Calculated properties

cubic In$_2$ZnS$_4$, $\mathrm{S_{Zn}}$
functional: HSE06
transition level above valence band (+4/+3): 0.01 eV
transition level below conduction band (+4/+3): 2.35 eV
transition level above valence band (+3/+2): 0.24 eV
transition level below conduction band (+3/+2): 2.12 eV
transition level above valence band (+2/+1): 0.57 eV
transition level below conduction band (+2/+1): 1.79 eV